Computed values

| formula | space group | case | method | remark | result |
|---|---|---|---|---|---|
| ordered Ge0.25Si0.75O2 | P3221, trigonal | vanadium dopant on a germanium site, Δμ at the growth limit of lowest defect ΔHf | r²SCAN with HSE06 band edges | - | defect formation energy of the +1 charge state for EF at the valence band edge -2.71 eV; defect formation energy of the 0 charge state for EF at the valence band edge 0.66 eV; defect formation energy of the -1 charge state for EF at the valence band edge 5.77 eV |
| Pr2O2Te | I4/mmm, tetragonal | fluorine dopant on a tellurium site, Δμ at the growth limit of lowest defect ΔHf | r²SCAN with HSE06 band edges | - | defect formation energy of the +1 charge state for EF at the valence band edge -1.05 eV; defect formation energy of the 0 charge state for EF at the valence band edge 1.24 eV |
| ZrP2S6 | P42/m, tetragonal | phosphorus-site vacancy, Δμ at the growth limit of lowest defect ΔHf | r²SCAN with HSE06 band edges | - | defect formation energy of the +3 charge state for EF at the valence band edge 0.85 eV; defect formation energy of the +2 charge state for EF at the valence band edge 0.57 eV; defect formation energy of the +1 charge state for EF at the valence band edge 0.47 eV |
| rock-salt BaSe | Fm-3m, cubic | fluorine dopant on a selenium site, Δμ at the growth limit of lowest defect ΔHf | r²SCAN+rVV10 with HSE06 band edges | - | defect formation energy of the +1 charge state for EF at the valence band edge -1.74 eV; defect formation energy of the 0 charge state for EF at the valence band edge 1.03 eV |
| silver magnesium aluminum telluride (AgMg2AlTe4) | I-42m, tetragonal | silicon dopant on an aluminum site, Δμ at the growth limit of lowest defect ΔHf | r²SCAN+rVV10 with HSE06 band edges | - | defect formation energy of the +1 charge state for EF at the valence band edge -0.45 eV; defect formation energy of the 0 charge state for EF at the valence band edge 1.23 eV; defect formation energy of the -1 charge state for EF at the valence band edge 3.09 eV; defect formation energy of the -2 charge state for EF at the valence band edge 6.29 eV |
| sodium rhodium zirconium oxide (NaRhZrO4) | Imma, orthorhombic | oxygen-site vacancy, Wyckoff site 8h, x = 0, y = 0.05, z = 0.25, growth conditions giving the lowest defect formation energy | r²SCAN with HSE06 band edges | further charges may be stable | defect formation energy of the +1 charge state for EF at the valence band edge 2.15 eV; defect formation energy of the 0 charge state for EF at the valence band edge 2.02 eV; defect formation energy of the -1 charge state for EF at the valence band edge 3.84 eV; defect formation energy of the -2 charge state for EF at the valence band edge 6.27 eV |
| BaHfF6 | Cmme | interstitial F, in the growth that favours it most | r²SCAN with HSE06 band edges | - | defect formation energy of the 0 charge state for EF at the valence band edge 1.76 eV; defect formation energy of the -1 charge state for EF at the valence band edge 4.19 eV |
| Ca3Al2P4 | C2/c | Li on Ca's site, site 8f at 0.12 0.37 0.97, in the growth that favours it most | r²SCAN with HSE06 band edges | - | defect formation energy of the +1 charge state for EF at the valence band edge 1.90 eV; defect formation energy of the 0 charge state for EF at the valence band edge 1.21 eV; defect formation energy of the -1 charge state for EF at the valence band edge 1.23 eV |
| Ba3S4I2 | C2/c | I vacancy, in equilibrium with the phases into which the crystal would decompose | r²SCAN+rVV10 with HSE06 band edges | - | defect formation energy of the +1 charge state for EF at the valence band edge 0.37 eV; defect formation energy of the -1 charge state for EF at the valence band edge 2.67 eV |
| copper gold gallium oxide (CuAuGa2O4) | P-6m2, hexagonal | fluorine dopant on an oxygen site, Wyckoff site 2h, x = 1/3, y = 2/3, z = 0.32, optimal growth conditions for forming this defect | r²SCAN with HSE06 band edges | further charges may be stable | defect formation energy of the +1 charge state for EF at the valence band edge 0.87 eV; defect formation energy of the 0 charge state for EF at the valence band edge 2.31 eV |
| silver phosphide (Ag2P3) | C2/m, monoclinic | sulfur dopant on a phosphorus site, 8j site at (0.17, 0.38, 0.68), most favorable growth conditions for the defect | r²SCAN with HSE06 band edges | - | defect formation energy of the +1 charge state for EF at the valence band edge 0.42 eV; defect formation energy of the 0 charge state for EF at the valence band edge 1.32 eV; defect formation energy of the -1 charge state for EF at the valence band edge 2.25 eV |
| SiO2 | C2221, orthorhombic | aluminum dopant on a silicon site, Δμ at the growth limit of lowest defect ΔHf | r²SCAN with HSE06 band edges | further charges may be stable | defect formation energy of the 0 charge state for EF at the valence band edge 1.59 eV; defect formation energy of the -1 charge state for EF at the valence band edge 4.33 eV |